Calculated properties

Experiment gives CuCl2 (C2/m) a formation enthalpy of -220.1 kJ/mol (298 K). r²SCAN+rVV10 gives CuCl2 (Pnma) a heat of formation of -0.80 eV atom⁻¹.